First-principles data

We ran r²SCAN on rock-salt GeSe (Fm-3m) and found that its volume of the conventional unit cell is 177.4 Å³, its number of formula units Z is 4 and its volume per atom is 22.18 Å³.
We ran r²SCAN on MnP (No. 129) and found that its volume of the conventional unit cell is 78.20 Å³ and its number of atoms in the cell is 4.
When Ag2BeS4Sn (No. 82) is calculated with HSE, the volume of the conventional unit cell is 341.0 Å³ and the number of atoms in the cell is 16.
We ran r²SCAN on CaCu3Pd2 (No. 65) and found that its volume of the conventional unit cell (Z = 2) is 191.9 Å³.
We ran r²SCAN on GaS (Pnnm) and found that its volume of the conventional unit cell (Z = 4) is 182.7 Å³.
When Ba4F4I3Cl (I4mm) is calculated with SevenNet-l3i5 (machine-learned potential), the volume of the conventional unit cell (Z = 2) is 714.0 Å³ and the volume per atom is 29.75 Å³.
When Cd4S2SeTe (No. 99) is calculated with rev-vdW-DF2, the volume of the conventional unit cell is 194.2 Å³, the number of formula units Z is 1 and the volume per atom is 24.28 Å³.
When NbTa4 (No. 139) is calculated with r²SCAN, the volume of the conventional unit cell is 180.3 Å³, the number of formula units Z is 2 and the volume per atom is 18.03 Å³.
We ran HSE06+D3(BJ) on Mo2Se8TiV (No. 25) and found that its volume of the conventional unit cell is 229.0 Å³ and its number of atoms in the cell is 12.
When Cu2GaInSe4 (No. 82) is calculated with GGA-PBEsol, the volume of the conventional unit cell (16 atoms) is 364.1 Å³.
We ran PET-OMAD-S (machine-learned potential) on HfSi2N4 (Cc) and found that its volume of the conventional unit cell (28 atoms) is 296.8 Å³.
When Co4Fe3Pd (No. 6) is calculated with PET-OMat-S (machine-learned potential), the volume of the conventional unit cell (8 atoms) is 95.44 Å³ and the volume per atom is 11.93 Å³.
We ran EAM (force field) on FePdPt2 (No. 123) and found that its volume of the conventional unit cell is 55.45 Å³, its number of atoms in the cell is 4 and its volume per atom is 13.86 Å³.
When Ge4SeTe3Zn4 (No. 156) is calculated with r²SCAN, the volume of the conventional unit cell is 261.7 Å³ and the number of formula units Z is 1.
When NiPY2 (No. 38) is calculated with r²SCAN, the volume of the conventional unit cell is 162.4 Å³ and the number of atoms in the cell is 8.
When O2Sn (No. 62) is calculated with HSE, the volume of the conventional unit cell (Z = 4) is 158.6 Å³ and the volume per atom is 13.22 Å³.
We ran HSE on ErKTe2 (No. 166) and found that its volume of the conventional unit cell (hexagonal axes) is 424.5 Å³ and its number of atoms in the cell is 12.
When MoN4NbTi2 (No. 160) is calculated with r²SCAN, the volume of the conventional unit cell (hexagonal axes, Z = 3) is 239.3 Å³.
When Bi3KMg4 (No. 123) is calculated with GGA-PBEsol, the volume of the conventional unit cell (Z = 1) is 251.5 Å³ and the volume per atom is 31.43 Å³.
We ran GGA-PBEsol on 3R-CaSi2 (R-3m) and found that its volume of the conventional unit cell (hexagonal axes) is 196.9 Å³ and its number of formula units Z is 3.
When Cs2SiSe3 (C2/m) is calculated with r²SCAN+rVV10, the volume of the conventional unit cell (Z = 4) is 868.1 Å³.
When BaSi2PN5 (P212121) is calculated with r²SCAN+rVV10, the volume of the conventional unit cell is 437.0 Å³ and the number of formula units Z is 4.
We ran SevenNet-l3i5 (machine-learned potential) on hcp Ag (No. 194) and found that its volume of the conventional unit cell (2 atoms) is 36.11 Å³.
We ran SevenNet-l3i5+D3(BJ) (machine-learned potential) on C7Si4Ti3 (No. 160) and found that its volume of the conventional unit cell (hexagonal axes) is 474.0 Å³ and its number of formula units Z is 3.